r2SCAN+rVV10 gives NaLaSnSe4 (P21) a density of 4.94 g/cc, an energy relative to competing phases of 58 meV atom⁻¹ and a cohesive energy E$_{c}$ of 4.11 eV/atom.
r2SCAN predicts that F$_{2}$HgZr$_{4}$ (P$\bar{3}$m1, No. 164) has a density of 7.33 g/cc, an energy relative to competing phases of 107 meV atom⁻¹, a cohesive energy E$_{c}$ of 5.03 eV/atom and a total density of states (TDOS) at E$_{F}$ of 0.27 per eV per atom.